| compound | space group | case | functional | remark | result |
|---|---|---|---|---|---|
| tetragonal Al<sub>2</sub>BiSb | I-42d | O-on-Sb substitution (OSb) | r²SCAN+rVV10 with HSE06 band edges | - | full width at half maximum of the emission band at room temperature for electron capture at charge +1 0.30 eV |
| B-Ta2O5 | C2/c | Gd on Ta's site | DD-RSH-CAM | further charges may be stable | full width at half maximum of the emission band at room temperature for electron capture at charge -1 0.82 eV |
| triclinic Ca<sub>2</sub>(Se<sub>2</sub>O<sub>5</sub>)(SeO<sub>3</sub>) | P-1 | Na-on-Ca substitution (NaCa), Wyck. 2i, x/a = 0.21, y/b = 0.34, z/c = 0.04 | r²SCAN with HSE06 band edges | - | full width at half maximum of the emission band at room temperature for electron capture at charge 0 0.71 eV |
| alpha-PbO2-type GeO2 | Pbcn | Tb on Ge's site | r²SCAN with HSE06 band edges | further charges may be stable | full width at half maximum of the emission band at room temperature for electron capture at charge 0 0.71 eV |